Simulation summary

According to GGA-PBEsol, FePd7 (Fm-3m) has a longitudinal speed of sound in a polycrystal of 5.033 km/s, a transverse speed of sound in a polycrystal of 2.448 km/s and an elastic Debye temperature of 337.4 K.